| crystal | symmetry | case | functional | result |
|---|---|---|---|---|
| Cr2Ir | Fd-3m, No. 227 | biaxially strained by +1% in the (001) plane, cell otherwise fixed | HSE06 | density of states within about 0.2 eV of the Fermi level 0.481 states/eV per atom; energy relative to the unstrained cell 5.226 meV/atom; mean in-plane stress, positive in tension 6.858 GPa |
| MoPt2-type CrNi2 | - | - | r2SCAN | resistivity times mean free path along worst axis 16.1 ×10⁻¹⁶ Ω m² |